First-principles data

SiHF3 (trifluorosilane) (#36) by r²SCAN+rVV10 → magnetic moment per formula unit 0.00 μB